* MgGaAt5 in I-4: r2SCAN+rVV10 volume of the unit cell 2261 Å³, number of formula units Z 8, volume per atom 40.38 Å³
* Cd in R-3m: optB88-vdW unit cell volume (hexagonal axes, 3 atoms) 66.91 Å³
* ScAl2Ge2 in P-3m1: r²SCAN volume of the unit cell (Z = 1) 95.80 Å³
* GaSiS in R-3m: r2SCAN+rVV10 cell volume V (hexagonal axes, 18 atoms) 383.6 Å³
* Pd2Au3In3 in P-62m: r2SCAN+rVV10 unit-cell volume (Z = 1) 144.9 Å³
* YMn2SiP in I4mm: r²SCAN unit-cell volume (10 atoms) 150.4 Å³
* CsCl-type indium(II) selenide in Pm-3m: PBEsol cell volume V 44.96 Å³, number of formula units Z 1
* Ag2CuPSe4 in C2: r²SCAN volume of the conventional unit cell (Z = 2) 372.7 Å³
* C2H6Mg in P2_1/c: r2SCAN+D3(BJ) cell volume 299.0 Å³, number of formula units Z 4
* InPb2ReO6 in Fm-3m: PBEsol cell volume (Z = 4) 538.6 Å³, volume per atom 13.47 Å³
* Hg2ZnCdS4 in Cm: PBEsol volume of the unit cell (16 atoms) 377.7 Å³
* KMgBiI6 in P312: HSE06 cell volume (9 atoms) 407.5 Å³
* BaCuSn2 in R-3m: HSE06 cell volume V (hexagonal axes) 339.0 Å³, number of atoms in the cell 12, volume per atom 28.25 Å³
* GeZrO3 in Pm-3m: MACE-MPA-0 (machine-learned potential) volume of the unit cell 71.75 Å³, number of formula units Z 1, volume per atom 14.35 Å³
* ordered In0.25Ga0.75As in Pmm2: r²SCAN volume of the unit cell (8 atoms) 192.8 Å³
* lithium boronitride in P-3m1: r²SCAN cell volume (Z = 1) 71.82 Å³
* NaClO3 in P213: rVV10 volume of the conventional unit cell 280.0 Å³, number of formula units Z 4
* Mo2Ta2CN3 in P3m1: PBE unit cell volume 85.49 Å³, number of atoms in the cell 8
* NbCrW4CN5 in Pm: r²SCAN volume of the conventional unit cell (12 atoms) 122.2 Å³, volume per atom 10.18 Å³
* Ta3Mo3C4Si2 in P-3m1: SevenNet-l3i5 (machine-learned potential) unit cell volume (12 atoms) 151.9 Å³, volume per atom 12.66 Å³
* Hg3BrF5 in Cm: r2SCAN+D4 volume of the unit cell (18 atoms) 305.1 Å³
* HfTa5N6 in P-6m2: PET-OMat-S (machine-learned potential) conventional cell volume 130.5 Å³, number of formula units Z 1
* LaLuNb2O8 in C2: PBE unit-cell volume 313.8 Å³, number of atoms in the cell 24, volume per atom 13.08 Å³
* cubic perovskite caesium calcium fluoride in Pm-3m: PBEsol unit cell volume 90.98 Å³, number of atoms in the cell 5